Computed values

SbInO3 (space group Pnma), +2.4% [010]/[001] shear strain / GW (G0W0 from r²SCAN) / calculated band gap 2.86 eV
C10H8N2O4 (space group C2/c) / HSE / calculated band gap 3.66 eV
Pd5ZnAl6 (space group P2/m) / r²SCAN / calculated band gap 0.00 eV
Rh2PtAl3 (space group P4/mmm) / HSEsol / calculated band gap 0.00 eV
Rb3Au2TlBi2 (space group Pm) / HSE / calculated band gap 0.19 eV
hafnium molybdate (space group P-3m1) / HSE / calculated band gap 4.79 eV
ScInZn2Rh2O8 (space group C2/m) / GGA-PBEsol / calculated band gap 0.60 eV
Li3Cl2At (space group Imm2), under biaxial strain of +1.2% in the (001) plane / DFT-LDA / calculated band gap 3.09 eV